{"formula": "SbSO", "sg": "I4/mmm", "case": "+2% uniaxial strain along [110]", "xc": "DFT-PBEsol", "lowest optical phonon at the zone centre (negative if imaginary) [cm⁻¹]": -75.34}
{"formula": "cesium gold lead fluoride (Cs2AuPbF6)", "sg": "No. 225", "xc": "DFT-HSE06", "lowest optical phonon at the zone centre (negative if imaginary) [cm⁻¹]": 51.99}
{"formula": "Sr-Mg-Sn compound SrMg2Sn2", "sg": "No. 139", "case": "-1.2% uniaxial strain along [110]", "xc": "DFT-r2SCAN", "lowest optical phonon at the zone centre (negative if imaginary) [cm⁻¹]": 50.00}
{"formula": "magnesium beryllium mercury sulfide (Mg2BeHgS4)", "sg": "No. 160", "xc": "PET-OMat-S (machine-learned potential)", "lowest optical phonon at the zone centre (negative if imaginary) [cm⁻¹]": 17.63}
{"formula": "antiperovskite Sr3PbO", "case": "-2% biaxial strain in the (110) plane", "xc": "vdW-DF2", "lowest optical phonon at the zone centre (negative if imaginary) [cm⁻¹]": 58.72}
{"formula": "PbSc2HfO6", "sg": "R3", "xc": "DFT-r2SCAN", "lowest optical phonon at the zone centre (negative if imaginary) [cm⁻¹]": 81.19}
{"formula": "ordered Hf0.25Zr0.75O2", "sg": "No. 10", "xc": "DFT-PBEsol", "lowest optical phonon at the zone centre (negative if imaginary) [cm⁻¹]": 85.63, "mean electronic relative permittivity": 5.056, "mean lattice thermal conductivity at 300 K [W/(m K)]": 12.50, "mean lattice thermal conductivity at 300 K with a single isotope of each element [W/(m K)]": 12.61, "long-wavelength refractive index (mean over directions)": 2.248}
{"formula": "Ba-Cu compound Ba2Cu", "sg": "No. 139", "case": "on the lattice of Ba2Ag", "xc": "DFT-r2SCAN", "lowest optical phonon at the zone centre (negative if imaginary) [cm⁻¹]": 42.37}